First-principles data

According to r²SCAN, Bi2PdAuO6 (P21/c) has a Vzz at the Bi nucleus of -19.1 ×10²¹ V/m², a quadrupole asymmetry parameter for bismuth of 0.68, a magnitude of CQ(Bi) of 195 MHz and a highest zero-field quadrupole resonance frequency of the Bi nuclei of 31.2 MHz.
At the r²SCAN level, ZrNbAs (Pnma) shows a Vzz at the Zr nucleus of 2.04 ×10²¹ V/m², a quadrupole asymmetry parameter for zirconium of 0.96, a magnitude of CQ(Zr) of 8.70 MHz, a highest zero-field quadrupole resonance frequency of the Zr nuclei of 2.31 MHz, a Vzz at the Nb nucleus of -5.22 ×10²¹ V/m² and a quadrupole asymmetry parameter for niobium of 0.35.
According to r²SCAN, HfZrRh2Sb2 (R3m) has a Vzz at the Hf nucleus of 0.33 ×10²¹ V/m², a quadrupole asymmetry parameter for hafnium of 0.00, a magnitude of CQ(Hf) of 27.1 MHz, a highest zero-field quadrupole resonance frequency of the Hf nuclei of 5.80 MHz, a Vzz at the Zr nucleus of -0.166 ×10²¹ V/m² and a quadrupole asymmetry parameter for zirconium of 0.00.
At the r²SCAN level, YMg2Ni9 (R-3m) shows a Vzz at the Y nucleus of 5.92 ×10²¹ V/m², a quadrupole asymmetry parameter for yttrium of 0.00, a Vzz at the Mg nucleus of 0.08 ×10²¹ V/m², a quadrupole asymmetry parameter for magnesium of 0.00, a magnitude of CQ(Mg) of 0.379 MHz and a highest zero-field quadrupole resonance frequency of the Mg nuclei of 0.114 MHz.
According to r²SCAN, Sr2Ca2Ag15 (R-3m) has a Vzz at the Sr nucleus of 2.57 ×10²¹ V/m², a quadrupole asymmetry parameter for strontium of 0.00, a magnitude of CQ(Sr) of 19.0 MHz, a highest zero-field quadrupole resonance frequency of the Sr nuclei of 3.16 MHz, a Vzz at the Ca nucleus of 3.93 ×10²¹ V/m² and a quadrupole asymmetry parameter for calcium of 0.00.
According to r²SCAN, YMg4Rh5 (P4/mmm) has a Vzz at the Y nucleus of -4.20 ×10²¹ V/m² and a quadrupole asymmetry parameter for yttrium of 0.00.
At the r²SCAN level, Ba2Pd4SnAs3 (P-4m2) shows a Vzz at the Ba nucleus of -2.89 ×10²¹ V/m², a quadrupole asymmetry parameter for barium of 0.70, a magnitude of CQ(Ba) of 16.5 MHz, a highest zero-field quadrupole resonance frequency of the Ba nuclei of 8.89 MHz, a Vzz at the Sn nucleus of -20.6 ×10²¹ V/m² and a quadrupole asymmetry parameter for tin of 0.00.
At the r²SCAN level, K2Hf(PO4)2 (P-3) shows a Vzz at the K nucleus of -2.06 ×10²¹ V/m², a quadrupole asymmetry parameter for potassium of 0.00, a magnitude of CQ(K) of 3.01 MHz, a highest zero-field quadrupole resonance frequency of the K nuclei of 1.50 MHz, a Vzz at the Hf nucleus of -0.52 ×10²¹ V/m² and a quadrupole asymmetry parameter for hafnium of 0.00.
According to r2SCAN+rVV10, Sr2PtBiN (P4/mmm) has a Vzz at the Sr nucleus of 3.36 ×10²¹ V/m², a quadrupole asymmetry parameter for strontium of 0.48, a magnitude of CQ(Sr) of 24.8 MHz, a highest zero-field quadrupole resonance frequency of the Sr nuclei of 4.05 MHz, a Vzz at the Bi nucleus of 72.8 ×10²¹ V/m² and a quadrupole asymmetry parameter for bismuth of 0.00.
According to r²SCAN, Sr3Ni2Si3 (Cmcm) has a Vzz at the Ni nucleus of -2.45 ×10²¹ V/m², a quadrupole asymmetry parameter for nickel of 0.65, a magnitude of CQ(Ni) of 9.61 MHz and a highest zero-field quadrupole resonance frequency of the Ni nuclei of 5.13 MHz.
According to r²SCAN, Yb2Co2SiC (Immm) has a Vzz at the Co nucleus of 5.23 ×10²¹ V/m², a quadrupole asymmetry parameter for cobalt of 0.75, a magnitude of CQ(Co) of 53.2 MHz, a highest zero-field quadrupole resonance frequency of the Co nuclei of 10.7 MHz, a Vzz at the Si nucleus of -6.04 ×10²¹ V/m² and a quadrupole asymmetry parameter for silicon of 0.86.
At the r2SCAN+rVV10 level, KTlHgCl4 (P21/m) shows a Vzz at the K nucleus of -1.02 ×10²¹ V/m², a quadrupole asymmetry parameter for potassium of 0.73, a magnitude of CQ(K) of 1.49 MHz, a highest zero-field quadrupole resonance frequency of the K nuclei of 0.806 MHz, a Vzz at the Tl nucleus of -4.97 ×10²¹ V/m² and a quadrupole asymmetry parameter for thallium of 0.88.